Calculated properties

* HgMg₃S₂Se₂ [Cmm2]: RPBE cell volume 426.9 Å³, number of formula units Z 2
* Rb₂Cd₃ [P3̄]: r2SCAN+rVV10 cell volume (10 atoms) 485.2 Å³, volume per atom 48.52 Å³
* Bi₄Sb₄Se₅STe₆ [Pm]: PET-OMAD-S+D3(BJ) (machine-learned potential) cell volume 558.0 Å³, number of formula units Z 1
* HfSn₂Se₆ [C2/m]: PBE+D3(BJ) cell volume (18 atoms) 457.0 Å³, volume per atom 25.39 Å³
* Ti₆BSi₂ [P6̄2m]: PBEsol cell volume (Z = 1) 128.5 Å³
* bismuth scandate (BiScO₃) [Pm3̄m]: PBEsol cell volume (Z = 1) 65.07 Å³, volume per atom 13.01 Å³
* c-hafnium dioxide: LDA cell volume (12 atoms) 124.3 Å³
* Bi₂Te₂O₇ [C2/m]: PBEsol cell volume 357.4 Å³, number of atoms in the cell 22
* Ce3PbP [Pm-3m]: PBE cell volume (5 atoms) 155.9 Å³, volume per atom 31.17 Å³
* Sc4Rh3Cu [P4/mmm]: LDA cell volume (8 atoms) 126.6 Å³, volume per atom 15.83 Å³
* InGa₂P₃ [Cc]: r2SCAN cell volume 526.8 Å³, number of atoms in the cell 24
* rubidium hexafluoroplumbate (Rb₂PbF₆) [P31c]: r2SCAN cell volume (Z = 2) 326.9 Å³
* MgAu6Bi [P4/mmm]: r2SCAN cell volume 152.2 Å³, number of atoms in the cell 8
* InGaSb2 [P3m1]: r2SCAN cell volume 127.2 Å³, number of atoms in the cell 4
* ScTaCo₂Bi₂ [Pmn2₁]: MACE-MPA-0 (machine-learned potential) cell volume (Z = 2) 229.6 Å³, volume per atom 19.13 Å³
* TiCoCu₂ [Fmmm]: EAM (force field) (remark: doubtful: it relaxed to a cell whose proportions differ from the given one's by over 8%) cell volume 206.9 Å³, number of atoms in the cell 16, volume per atom 12.93 Å³
* Ga₄Al₃P₇ [R3m]: GFN1-xTB (tight binding) cell volume (hexagonal axes, Z = 3) 924.3 Å³, volume per atom 22.01 Å³
* barium diselenide (BaSe₂) [C2/c]: LDA cell volume (12 atoms) 371.2 Å³, volume per atom 30.93 Å³
* marcasite-type iron diselenide: LDA cell volume 94.26 Å³, number of atoms in the cell 6
* Ta3Mo5 [P4/mmm]: r2SCAN cell volume 131.1 Å³, number of formula units Z 1
* TaSi [Cmcm]: PBEsol cell volume 120.0 Å³, number of atoms in the cell 8
* C14H12O4S [Cc]: r2SCAN+rVV10 cell volume (Z = 4) 1179 Å³
* chromium diphosphide (CrP₂) [C2/m]: r2SCAN cell volume 150.2 Å³, number of atoms in the cell 12, volume per atom 12.52 Å³
* Na₂ScInBr₆ [R3]: r2SCAN+SOC cell volume (hexagonal axes, 30 atoms) 951.4 Å³, volume per atom 31.71 Å³
* K₂SmYO₄ [P2/m]: r2SCAN cell volume 132.4 Å³, number of formula units Z 1
* YLuN₂ [P4/mmm]: PET-MAD-S 1.6 (machine-learned potential) cell volume (4 atoms) 55.93 Å³
* NaCl-type uranium arsenide: MS-PBEl cell volume (Z = 4) 186.9 Å³, volume per atom 23.36 Å³
* ScPtAgIn [F-43m]: HSE06 cell volume (16 atoms) 292.5 Å³
* Cr₂In [I4/mmm]: LDA cell volume 83.03 Å³, number of atoms in the cell 6
* VNiSi [F4̄3m]: PBEsol cell volume 159.4 Å³, number of atoms in the cell 12
* Ca₃AuAl₃Sn₂ [P6̄2m]: r2SCAN cell volume (9 atoms) 207.3 Å³, volume per atom 23.03 Å³
* PbGe₇ [P3m1]: GFN1-xTB (tight binding) cell volume (8 atoms) 209.5 Å³